Simulation summary

Calculations on AgZnPS2O2 [C2] with HSE06 yield an a of 7.502 Å, a unit-cell parameter b of 8.511 Å, a c lattice constant of 5.165 Å, a theoretical density of 3.888 g/cm³, an average nearest-neighbor distance of 1.884 Å and a ∠(a, c) of the conventional cell of 128.9 °.